DFT results

According to r2SCAN+rVV10, NbTi (Cmmm, no. 65) (using the NbAl cell parameters) has a calculated band gap of 0.00 eV. According to r²SCAN, Ag8Te3Se (P1, no. 1) has a bulk modulus of 40 GPa.